DFT results

Within r2SCAN+rVV10, Au3 Sn1 (space group No. 194) is found to have a net magnetic moment of 0.00 μB per formula unit. Within r2SCAN+rVV10, vacancy-ordered double perovskite potassium hexachlorohafnate is found to have a net magnetic moment of 0.00 μB per formula unit. Within r2SCAN+rVV10, Ba2 Te6 Y3 (space group No. 12) is found to have a net magnetic moment of 0.00 μB per formula unit. Within r2SCAN+rVV10, As3 Mo1 Ni3 (space group No. 59) (remark: the magnetic order is undecided) is found to have a net magnetic moment of 0.00 μB per formula unit. Within r2SCAN meta-GGA, K3Ti4(CN2)8 (space group P-3m1) (remark: the magnetic order is undecided) is found to have a net magnetic moment of 3.00 μB per formula unit. TaTeS (space group P21/m) was studied in r2SCAN+rVV10, where its net magnetic moment equals 0.00 μB per formula unit. PtGeBr4 (space group P-1) was studied in r2SCAN+rVV10, where its net magnetic moment equals 0.00 μB per formula unit. VSeF2 (space group I4/mmm) was studied in r2SCAN+U+rVV10, where its net magnetic moment equals 0.00 μB per formula unit. Fe3CoPdNi (space group P4mm) was studied in DFT (PBE) (remark: another spin order may be lower), where its net magnetic moment equals 11.27 μB per formula unit. V2Pt3Zn (space group P4/mmm) was studied in r2SCAN meta-GGA, where its net magnetic moment equals 0.00 μB per formula unit. Within r2SCAN+rVV10, Ba4 Cu1 Zn4 (space group No. 137) is found to have a net magnetic moment of 0.00 μB per formula unit. Co1 Ni1 (space group No. 221) was studied in SCAN+rVV10, where its net magnetic moment equals 2.60 μB per formula unit. Within r2SCAN meta-GGA, Ca1 Sr2 Zn2 (space group No. 139) is found to have a net magnetic moment of 0.00 μB per formula unit. Ho2Pt2O7 pyrochlore was studied in r2SCAN meta-GGA (remark: 4f moments left out), where its net magnetic moment equals 0.00 μB per formula unit. Within r2SCAN meta-GGA, Cd1 Mg2 Se4 Zn1 (space group No. 121) is found to have a net magnetic moment of 0.00 μB per formula unit. Within DFT-LDA, Al1 La1 O6 Sc1 Ti1 (space group No. 146) (remark: another spin order may be lower) is found to have a net magnetic moment of 1.0 μB per formula unit. Within r2SCAN meta-GGA, Cr1 P1 Zr1 (space group No. 62) is found to have a net magnetic moment of 0.00 μB per formula unit. Within r2SCAN meta-GGA, Bi1 O4 Pt2 (space group No. 88) is found to have a net magnetic moment of 0.00 μB per formula unit. Lu1 Mo1 O6 Ra2 (space group No. 71) was studied in r2SCAN+U, where its net magnetic moment equals 0.00 μB per formula unit. Within DFT (PBEsol), Co1 Ni1 O6 Zr2 (space group No. 146) (remark: another spin order may be lower) is found to have a net magnetic moment of 5.0 μB per formula unit. Within r2SCAN+U, NaAg2CuCl6 (space group P1) is found to have a net magnetic moment of 0.00 μB per formula unit. Ba2HgSe2 (space group P4/nmm) was studied in r2SCAN+rVV10, where its net magnetic moment equals 0.00 μB per formula unit. Within rev-vdW-DF2, zirconium monoiodide (space group No. 129) is found to have a net magnetic moment of 0.00 μB per formula unit. CsCl-type NdMg was studied in r2SCAN+rVV10 (remark: 4f moments left out), where its net magnetic moment equals 0.00 μB per formula unit.